First-principles data

r²SCAN gives Ag₄SbSe₅ (I4/m) a ΔH_f of -0.1 eV per atom.
MACE-MPA-0 (machine-learned potential) gives MgPb3SnTe5 (R-3m) (R3m order with 14% unlike pairs) a ΔH_f of -0.5 eV per atom.
r²SCAN predicts that Ca₄Mg₃Ir₂ (C2/m) has a ΔH_f of -0.3 eV per atom.
optPBE-vdW gives BaRhSeO6 (P312) a ΔH_f of -1.4 eV per atom.